* orthorhombic CaYZn₃ in Cmcm, no. 63: DFT-r2SCAN density of states at the Fermi energy 0.75 per eV per atom
* monoclinic Mg₈PdZn₂ in C2/m, no. 12: DFT-r2SCAN shear modulus G 29.7 GPa, modulus of elasticity 74.5 GPa, transverse contraction ratio 0.25, mass density 3.36 g cm⁻³, K 49.9 GPa, universal anisotropy index (5G_V/GR + KV/KR − 6) 0.78
* monoclinic TiSn₃S₆Se₂ in C2, no. 5, +0.8% biaxial strain parallel to (100): PET-OMat-S (machine-learned potential) strain energy Es 0.575 meV per atom, mean in-plane stress σ∥ (positive = tensile) 0.448 GPa
* LaMg2Sn in P4/mmm: DFT-r2SCAN ρλ product along the least favorable axis 19.1 ×10⁻¹⁶ Ω m²
* amorphous Si65Sr35 oxynitride with 36% N: DFT-r2SCAN (remark: a learned potential made the glass) DC dielectric constant 9.483
* Ti3InN in Pm-3m: DFT-r2SCAN 450 nm reflectance 55 %, 550 nm reflectance 52 %, 633 nm reflectance 47 %, 650 nm reflectance 46 %
* triclinic C₇H₁₂O₁₀PbS in P1̄, no. 2: r2SCAN + spin-orbit coupling spin splitting ΔEVB 0.00 meV, spin-splitting coefficient αVB 0.00 eV Å, spin splitting of the conduction band 0.00 meV, spin-splitting coefficient α for conduction electrons 0.00 eV Å
* orthorhombic W₅Ir₆Pt in Immm, no. 71: DFT-r2SCAN avg. Bader charge (W) 0.99 e, avg. Bader charge (Ir) -0.74 e, avg. Bader charge (Pt) -0.54 e